Simulation summary

Ge4Si7C (P3m1) | DFT (r2SCAN) | cell volume (Z = 1): 232.0 Å³
strontium aluminum molybdenum oxide (Sr3Al2MoO9) (P-3m1, trigonal) | r2SCAN+D3(BJ)-ATM | cell volume: 168.7 Å³ | number of formula units Z: 1
intermetallic Mo16FeNi31 (Fmm2, orthorhombic) | DFT (PBEsol) | cell volume V (192 atoms): 2283 Å³
intermetallic Nb2NiAl3 (P63/mmc, hexagonal) | DFT (PBEsol) | volume of the unit cell: 175.1 Å³ | number of formula units Z: 2